compound & symmetry & method & highest spin moment in any atom-centred sphere [μ_B] \\
\hline
tetragonal Tl5FeBr8 & I-4 & r2SCAN+U+rVV10 & 3.89 \\